Compound; Space group; Method; Remark; Result
Co3(P2O7)2; P-1; r2SCAN+U; -; "unit-cell volume 262.9 Å³; number of atoms in the cell 21"
ordered Cu2NiSi0.5Ge0.5O5; Cm; PBEsol; doubtful; "unit-cell volume 408.9 Å³; number of atoms in the cell 36"
FeNi2B; Pnma; r2SCAN; -; "unit-cell volume 152.5 Å³; number of formula units Z 4"
Pt2CuGa; P4/mmm; r2SCAN; -; "unit-cell volume 55.84 Å³; number of atoms in the cell 4"
Pb4Ta2O9; P63/m; HSE06; -; "unit-cell volume 487.7 Å³; number of formula units Z 2"
V2MoCr; P4/mmm; r2SCAN+rVV10; -; "unit-cell volume 52.58 Å³; number of atoms in the cell 4"
Ti4CrFe2Ni; R3m; PBE; -; unit-cell volume (hexagonal axes, Z = 3) 318.2 Å³
ordered W0.5Mo0.5S2; R3m; GFN1-xTB (tight binding); doubtful: it relaxed to a cell whose proportions differ from the given one's by over 8%; unit-cell volume (hexagonal axes, 18 atoms) 308.7 Å³
Zn4STe3; R3m; Stillinger-Weber (force field); -; "unit-cell volume (hexagonal axes) 627.1 Å³; number of formula units Z 3"
RbNbO3; P4mm; r2SCAN; -; "unit-cell volume 81.05 Å³; number of atoms in the cell 5"
Cu4Si2Te3Se3; P1; PET-OMAD-S (machine-learned potential); -; "unit-cell volume 273.3 Å³; number of formula units Z 1"
YCoSi; P4/nmm; SevenNet-l3i5 (machine-learned potential); -; "unit-cell volume 105.6 Å³; number of formula units Z 2"
BiAsPI; P3m1; PBE+D3; -; unit-cell volume (Z = 3) 331.7 Å³
ordered Mg0.2Zn0.8S; I-4; PBEsol; -; unit-cell volume (20 atoms) 397.6 Å³
BaGa4Si3; P4/mmm; PET-OMat-S (machine-learned potential); -; unit-cell volume (8 atoms) 167.7 Å³
Li2BeBr4; P-3m1; r2SCAN+rVV10; -; "unit-cell volume 314.6 Å³; number of atoms in the cell 14; volume per atom 22.47 Å³"
Na2CaO2; I-42d; r2SCAN; -; "unit-cell volume 322.4 Å³; number of formula units Z 4"
cubic CsGeI3; Pm-3m; PBEsol; -; unit-cell volume (Z = 1) 198.5 Å³
Li2LuBiS4; C2/m; PBEsol; -; unit-cell volume (Z = 2) 318.1 Å³
Fe5Ni7; C2/m; PBEsol; -; "unit-cell volume (Z = 2) 258.7 Å³; volume per atom 10.78 Å³"
CaScMg4Cu4; P-1; r2SCAN; -; unit-cell volume (Z = 1) 198.4 Å³
Hf2N2O; I4/mmm; LDA; -; "unit-cell volume 167.6 Å³; number of formula units Z 2; volume per atom 16.76 Å³"
InGa2P3; P63mc; r2SCAN+D3(BJ)-ATM; -; "unit-cell volume (Z = 2) 261.6 Å³; volume per atom 21.80 Å³"
Li2TiCl4; Imma; r2SCAN; -; "unit-cell volume 573.2 Å³; number of atoms in the cell 28; volume per atom 20.47 Å³"
ordered Si0.5Ge0.5; R-3m; Tersoff (force field); -; unit-cell volume (hexagonal axes, 12 atoms) 255.2 Å³
KAcSbH; P4/nmm; r2SCAN+rVV10; -; "unit-cell volume 246.0 Å³; number of atoms in the cell 8; volume per atom 30.75 Å³"
Ni5PtCo2; I4/mmm; PBEsol; -; "unit-cell volume 177.8 Å³; number of atoms in the cell 16"
MgSc5Cu3Ni3; Imm2; r2SCAN; -; "unit-cell volume 384.3 Å³; number of formula units Z 2"
TiCo2Sn2; P-3m1; r2SCAN; -; unit-cell volume (Z = 1) 81.05 Å³
TaCo3; Pmmn; EAM (force field); -; "unit-cell volume (Z = 2) 98.22 Å³; volume per atom 12.28 Å³"
ScPaF8; P4/mcc; r2SCAN; -; "unit-cell volume 241.0 Å³; number of formula units Z 2"
Ti6CN2; P42/mnm; r2SCAN; -; "unit-cell volume (18 atoms) 225.7 Å³; volume per atom 12.54 Å³"